First-principles data

When Ti4VMn6Co (R-3m) is calculated with r²SCAN, the total spin moment is 10.60 μB/formula unit.